[r²SCAN+U] Ni15Ti4O24 in P-3m1, no. 164: Λ50 (r2SCAN+U phonon BTE, 300 K) = 137.0 nm, relative weight of four-phonon processes in the scattering of heat-conducting phonons at 300 K (r2SCAN+U Boltzmann transport) = 3.1 %, relative increase in r²SCAN+U κph at T = 300 K with isotope scattering switched off = 2.5 %
[r²SCAN+U] SrCaCr(PO4)2 in P-1, no. 2: Λ50 (r2SCAN+U phonon BTE, 300 K) = 13.6 nm, relative weight of four-phonon processes in the scattering of heat-conducting phonons at 300 K (r2SCAN+U Boltzmann transport) = 14.0 %